{"formula": "rhombohedral MgAl₂HfN₄", "sg": "R3̄m, rhombohedral", "xc": "r2SCAN meta-GGA", "total magnetic moment [μB/formula unit]": 0.00}
{"formula": "L21 Co₂FeAl", "xc": "r2SCAN meta-GGA", "total magnetic moment [μB/formula unit]": 5.02}
{"formula": "orthorhombic AuVO₃", "sg": "Imma, orthorhombic", "xc": "r2SCAN meta-GGA", "total magnetic moment [μB/formula unit]": 0.00}
{"formula": "InWN3", "sg": "I-42d", "xc": "r2SCAN meta-GGA", "total magnetic moment [μB/formula unit]": 0.00}
{"formula": "monoclinic Li₄Sr₃Mn₂N₆", "sg": "C2/m, monoclinic", "xc": "r2SCAN meta-GGA", "total magnetic moment [μB/formula unit]": 0.00}
{"formula": "hexagonal Li₂MnV₃O₈", "sg": "P6₃mc, hexagonal", "xc": "SCAN", "remark": "another spin order may be lower", "total magnetic moment [μB/formula unit]": 8.00}
{"formula": "rhombohedral Ba₇SrCu₇CoO₂₄", "sg": "R3m, rhombohedral", "xc": "r2SCAN meta-GGA", "total magnetic moment [μB/formula unit]": 5.54}
{"formula": "hexagonal Eu₂PdSi₃", "sg": "P6/mmm, hexagonal", "xc": "r2SCAN meta-GGA", "total magnetic moment [μB/formula unit]": 6.97}
{"formula": "Ti6FeSi2", "sg": "P-62m", "xc": "r2SCAN meta-GGA", "total magnetic moment [μB/formula unit]": 0.00}
{"formula": "cubic Rb₂LiLuCl₆", "sg": "Fm3̄m, cubic", "xc": "DFT (PBE)", "total magnetic moment [μB/formula unit]": 0.00}
{"formula": "monoclinic CrFeSi₂", "sg": "P2₁, monoclinic", "xc": "r2SCAN meta-GGA", "total magnetic moment [μB/formula unit]": 0.00}
{"formula": "tetragonal Nb₂O₅ (niobium pentoxide)", "sg": "I4mm, tetragonal", "xc": "r2SCAN meta-GGA", "total magnetic moment [μB/formula unit]": 0.00}
{"formula": "rhombohedral CuCo₃", "sg": "R3̄m, rhombohedral", "xc": "PW91", "remark": "other calculations of this phase find no net moment", "total magnetic moment [μB/formula unit]": 4.85}
{"formula": "Al2CO", "sg": "Pna21", "xc": "r2SCAN meta-GGA", "total magnetic moment [μB/formula unit]": 0.00}
{"formula": "monoclinic ZnGeAs₂ (zinc germanium arsenide)", "sg": "Pm, monoclinic", "xc": "rev-vdW-DF2", "total magnetic moment [μB/formula unit]": 0.00}
{"formula": "hexagonal Fe₆BP₂", "sg": "P6̄2m, hexagonal", "xc": "r2SCAN meta-GGA", "total magnetic moment [μB/formula unit]": 12.2}
{"formula": "rhombohedral Ag₂FeC₂O₆", "sg": "R3̄, rhombohedral", "xc": "PBE+U", "total magnetic moment [μB/formula unit]": 0.00}
{"formula": "trigonal K₂RuF₆", "sg": "P3̄m1, trigonal", "xc": "rSCAN", "remark": "other calculations of this phase find no net moment", "total magnetic moment [μB/formula unit]": 2.00}
{"formula": "monoclinic Ag₂CoSnO₄", "sg": "Pc, monoclinic", "xc": "r2SCAN meta-GGA", "total magnetic moment [μB/formula unit]": 0.00}
{"formula": "tetragonal Cs₂InGaO₄", "sg": "I4̄, tetragonal", "xc": "r2SCAN meta-GGA", "total magnetic moment [μB/formula unit]": 0.00}
{"formula": "tetragonal Mn₄Co₃Pd", "sg": "P4/mmm, tetragonal", "xc": "DFT (PBEsol)", "remark": "another spin order may be lower", "total magnetic moment [μB/formula unit]": 16.94}
{"formula": "trigonal K₃LiMn₂Cl₉", "sg": "P3̄m1, trigonal", "xc": "r2SCAN+U", "total magnetic moment [μB/formula unit]": 9.0}
{"formula": "hexagonal RbAlSiO₄", "sg": "P6₃, hexagonal", "xc": "DFT (PBE)", "total magnetic moment [μB/formula unit]": 0.00}
{"formula": "rhombohedral LaPt₃Au₂", "sg": "R3m, rhombohedral", "xc": "r2SCAN meta-GGA", "total magnetic moment [μB/formula unit]": 0.00}
{"formula": "monoclinic Ag₂HgGeTe₃S", "sg": "Cm, monoclinic", "xc": "HSE06+D3", "total magnetic moment [μB/formula unit]": 0.00}
{"formula": "monoclinic BaCuB₂O₅", "sg": "C2, monoclinic", "xc": "r2SCAN+D3", "total magnetic moment [μB/formula unit]": 1.00}
{"formula": "hexagonal Co₆PtNi", "sg": "P6̄m2, hexagonal", "xc": "DFT-LDA", "total magnetic moment [μB/formula unit]": 10.67}
{"formula": "Rb3TlCe3S8", "sg": "R-3m", "xc": "r2SCAN+rVV10", "total magnetic moment [μB/formula unit]": 1.84}
{"formula": "monoclinic FePS₃ (iron phosphorus trisulfide)", "sg": "C2/m, monoclinic", "xc": "HSE06+D3", "remark": "D3 may have made this false; in its own antiferromagnetic order", "total magnetic moment [μB/formula unit]": 0.00}
{"formula": "orthorhombic Ba₃GaN₃", "sg": "Pnma, orthorhombic", "xc": "HSEsol", "total magnetic moment [μB/formula unit]": 0.00}
{"formula": "orthorhombic HfCrSi", "sg": "Pnma, orthorhombic", "xc": "r2SCAN meta-GGA", "total magnetic moment [μB/formula unit]": 0.00}
{"formula": "cubic Ba₂ScInO₆", "sg": "Fm3̄m, cubic", "xc": "r2SCAN meta-GGA", "total magnetic moment [μB/formula unit]": 2.0}